Compound  Space group  Theory  Magnetic moment [μB per atom]
trigonal MnN2O2  P-3m1  TASK  0.60
tetragonal MgV4Rh5  P4/mmm  r2SCAN  0.00
orthorhombic CoFeO(PO4)  Pnma  r2SCAN+U  0.00
Y4ZrCu5  P4/mmm  r2SCAN  0.07